{"formula": "F₁₂P₂Sr", "sg": "P4̄m2, tetragonal", "xc": "r²SCAN+rVV10", "volumetric mass density [g/cc]": 3.07, "decomposition energy ΔEd (compound minus competing phases) [meV per atom]": 3, "cohesive energy (E_coh) [eV/atom]": 4.46}
{"formula": "Cs3CrO4", "sg": "Pnma", "xc": "r²SCAN+U", "volumetric mass density [g/cc]": 4.76, "decomposition energy ΔEd (compound minus competing phases) [meV per atom]": -49}